Calculated properties

compound & space group & method & result \\
\hline
C16H8Br8GaS4Se8 & No. 15 & r²SCAN+D3(BJ)-ATM & unit-cell volume 3415 Å³; number of atoms in the cell 180 \\
NRe2W & No. 187 & r2SCAN & unit-cell volume (Z = 1) 50.28 Å³ \\